{"compound": "ZnCdS2", "space_group": "R3m", "method": "HSE06", "unit-cell volume (hexagonal axes) [Å³]": 543.5, "number of formula units Z": 6}
{"compound": "BiRu2O7", "space_group": "I212121", "method": "r²SCAN", "unit cell volume (Z = 4) [Å³]": 528.4, "volume per atom [Å³]": 13.21}
{"compound": "Pr3La", "space_group": "I4/mmm", "method": "r²SCAN", "unit cell volume (8 atoms) [Å³]": 295.4}
{"compound": "YMg3Te4", "space_group": "Cmmm", "method": "PBEsol", "cell volume V [Å³]": 429.8, "number of formula units Z": 2, "volume per atom [Å³]": 26.86}
{"compound": "YIrGa5", "space_group": "P4/mmm", "method": "r²SCAN", "volume of the unit cell (Z = 1) [Å³]": 126.8, "volume per atom [Å³]": 18.11}
{"compound": "In3TlCd7Rb3Sb13", "space_group": "R3m", "method": "r²SCAN+rVV10", "conventional cell volume (hexagonal axes, 81 atoms) [Å³]": 2657, "volume per atom [Å³]": 32.80}
{"compound": "ordered NbSe1.25Te0.75", "space_group": "P3m1", "method": "PBE+D3(BJ)", "cell volume (12 atoms) [Å³]": 272.8}
{"compound": "CoFe5Mn2", "space_group": "P3m1", "method": "r²SCAN", "conventional cell volume [Å³]": 79.89, "number of atoms in the cell": 8}
{"compound": "Y2OS2", "space_group": "P2_1/c", "method": "SevenNet-0 (machine-learned potential)", "unit cell volume [Å³]": 392.0, "number of atoms in the cell": 20}
{"compound": "polar Dion–Jacobson phase Nb2NdCsO7", "method": "PBEsol", "unit cell volume [Å³]": 332.0, "number of atoms in the cell": 22}
{"compound": "Sn3GaEu4Li4", "space_group": "P6_3mc", "method": "PBE+U", "volume of the unit cell (24 atoms) [Å³]": 652.8}
{"compound": "Tl3Pd2Y", "space_group": "P6/mmm", "method": "PET-OMAD-S (machine-learned potential)", "unit cell volume (6 atoms) [Å³]": 132.8, "volume per atom [Å³]": 22.14}